DFT results

According to CHGNet 0.3.0 (machine-learned potential), VFe4AlSi2 (R3m) (-0.8% uniaxial strain along [0001]) has a volume of 11.1 Å³ per atom.
At the the Boltzmann equation for a metal (r2SCAN, scaled by Ziman's formula, with PBEsol's spin-orbit correction) level, Hf₃O₂ (R3̄c, #167) (spin-orbit: if heavy) shows a phonon-limited resistivity at 77 K by Ziman's formula in r2SCAN, with any correction for spin-orbit coupling of 9.17 μΩ cm.
According to HSE, ZnCoGe2O6 (P21/c) has a sizes of the largest moments within atomic spheres (Co) of 2.64 μB.
According to r²SCAN, PuCs₂O₄ (I4/mmm, #139) has an electron density of states mass of 11 m_e, an effective density of conduction states at 300 K of 8.8e+20 per cm³, a distance to the next conduction band of its spin of 0.00 eV, a hole mass of 15 m_e, a hole density of states mass of 14 m_e and an effective density of valence states at 300 K of 1.4e+21 per cm³.
At the r²SCAN level, La3CI6 (P-1) shows a volume of 47.2 Å³ per atom.
At the HSE level, a (101̄0) thin film of Pt₂Fe (about 15 Å thick, with Mn for the outermost Fe) shows a net moment of 1.47 μB per atom.
According to r2SCAN+rVV10, elpasolite AlNaK₂H₆ has a volume of 12.8 Å³ per atom.
According to r²SCAN, Mg3Ru2CuSn3 (P-62m) has a field gradient Vzz (Sn) of 8.87 ×10²¹ V/m² and a field gradient's asymmetry (Sn) of 0.50.
According to r²SCAN, InRhSc₂ (P4/mmm, #123) has a mean Bader basin volume (Sc) of 11.7 Å³, a mean Bader basin volume (Rh) of 25.3 Å³ and a mean Bader basin volume (In) of 29.8 Å³.
According to r2SCAN+rVV10, europium polonide (Fm3̄m, #225) has a states at the Fermi level per eV per atom of its element (Eu 5d) of 0.039, a states at the Fermi level per eV per atom of its element (Eu 4f) of 0.20 and a states at the Fermi level per eV per atom of its element (Po 6p) of 0.024.
According to r²SCAN, Ni₂LaGe (R3̄m, #166) has a reflectance (450 nm) of 47 %, a reflectance (550 nm) of 52 %, a reflectance (633 nm) of 57 % and a reflectance (650 nm) of 58 %.
At the r²SCAN level, SrMgPd2In4 (Amm2) shows a shear modulus of 28.5 GPa, a Young's modulus of 74.9 GPa, a Poisson ratio of 0.31, a density of 7.21 g/cm³, a hydrostatic bulk modulus of 66.9 GPa and a universal anisotropy index of 0.65.